Calculated properties

## TiCo6Si4 (P-6m2)
DFT (PBEsol) results
volume of the unit cell: 125.7 Å³
number of atoms in the cell: 11

## InLa2Te (Cmcm)
PET-MAD-S 1.6 (machine-learned potential) results
volume of the unit cell (16 atoms): 527.4 Å³
volume per atom: 32.96 Å³

## Ti3YN4 (Pm-3m)
r²SCAN+rVV10 results
volume of the unit cell: 85.92 Å³
number of atoms in the cell: 8
volume per atom: 10.74 Å³

## Ba3SrCd2S6 (Cm)
DFT (PBEsol) results
volume of the unit cell: 645.1 Å³
number of formula units Z: 2
volume per atom: 26.88 Å³

## Cu2CaSi (R-3m)
r²SCAN+SOC results
volume of the unit cell (hexagonal axes, 12 atoms): 214.2 Å³
volume per atom: 17.85 Å³

## Si2Se3S (Cm)
r²SCAN+rVV10 results
volume of the unit cell: 326.6 Å³
number of atoms in the cell: 12
volume per atom: 27.22 Å³

## Zr3ScSb2 (P4/nmm)
DFT (r2SCAN) results
volume of the unit cell (12 atoms): 274.1 Å³

## Ni3Sn-type Al3La (P63/mmc)
DFT (r2SCAN) results
volume of the unit cell (Z = 2): 179.6 Å³

## Fe3Co2Ni (Cmmm)
DFT (PBE) results
volume of the unit cell (Z = 2): 138.1 Å³

## Si3B2N6 (I-43m)
DFT (r2SCAN) results
volume of the unit cell: 481.8 Å³
number of atoms in the cell: 44
volume per atom: 10.95 Å³

## MgGeSe2 (R-3m)
DFT (PBEsol) results
volume of the unit cell (hexagonal axes, Z = 3): 255.0 Å³

## TiRh3Te6 (P-31c)
DFT (PBEsol) results
volume of the unit cell: 450.0 Å³
number of formula units Z: 2

## Ni12FeMn3 (P4/mmm)
DFT (r2SCAN) results
volume of the unit cell: 177.4 Å³
number of formula units Z: 1

## Ga2SnCl8 (C2/m)
optB86b-vdW results
volume of the unit cell (Z = 2): 626.6 Å³

## Sc3SiSe2 (Immm)
r²SCAN+rVV10 results
volume of the unit cell: 243.8 Å³
number of formula units Z: 2

## Au
DFT (LDA) results
volume of the unit cell: 66.14 Å³
number of atoms in the cell: 4